First-principles data

According to r²SCAN, Ir3InAl2 (space group P4/mmm) has a mass density of 14.17 g/cm3, an average nearest-neighbor distance of 2.616 Å, a unit cell dimension a of 2.978 Å, a cell length c of 9.853 Å and a mean first-shell distance at the Ir site of 2.798 Å.
According to GGA-PBEsol, Co2AlNi2 (space group C2/m, no. 12) has a mass density of 8.032 g/cm3, an average nearest-neighbor distance of 2.431 Å, a unit cell dimension a of 7.752 Å, a cell parameter along the b axis of 3.524 Å, a cell length c of 5.477 Å and a β (conventional cell) of 133.6 degrees.
At the r2SCAN+rVV10 level, Nb18.7Ti6.9Zr4.5O69.8 glass (remark: a learned potential made the glass) shows a ρ of 4.46 g/cm3.
At the r2SCAN+D3(BJ) level, Hg2TeSe (space group Pmn21) shows a mass density of 8.269 g/cm3, an average nearest-neighbor distance of 2.668 Å, a unit cell dimension a of 4.357 Å, a cell parameter along the b axis of 8.970 Å, a cell length c of 6.246 Å and a mean Se–neighbor distance (3 nearest neighbors) of 2.630 Å.
At the r²SCAN level, HfNbV4 (space group F-43m, no. 216) shows a mass density of 8.43 g/cm3.
At the r2SCAN+rVV10 level, LaAsP4 (space group P21/m, no. 11) shows a mass density of 4.12 g/cm3, a signed distance to the hull of all other phases (positive above) of 9 meV atom⁻¹ and an E_coh of 4.25 eV/atom.
According to r²SCAN, SrAlC2 (space group C2/m, no. 12) has a mass density of 3.70 g/cm3 and an E_coh of 5.24 eV/atom.
At the r²SCAN level, SiTe2 (space group Pna21) shows a mass density of 4.58 g/cm3, a signed distance to the hull of all other phases (positive above) of 36 meV atom⁻¹ and an E_coh of 3.14 eV/atom. Experiment gives SiTe2 (CdI2 type, P-3m1) a density of 4.39 g/cm³ (pycnometry).
According to r2SCAN+rVV10, Hf25.2Al9.8O65 glass (remark: a learned potential made the glass) has a ρ of 8.18 g/cm3.
At the r²SCAN level, Pd2AlBi (space group P4/nmm, no. 129) shows a mass density of 9.77 g/cm3, a signed distance to the hull of all other phases (positive above) of 70 meV atom⁻¹, an E_coh of 4.07 eV/atom and a DOS at E_F of 0.35 per eV per atom.
At the r²SCAN level, Co6Ir (space group C2/m) shows a mass density of 11.20 g/cm3, an E_coh of 5.05 eV/atom and a DOS at E_F of 0.68 per eV per atom.
According to r²SCAN, CuGaO3 (space group R-3) has a mass density of 6.29 g/cm3, a signed distance to the hull of all other phases (positive above) of 76 meV atom⁻¹ and an E_coh of 4.33 eV/atom.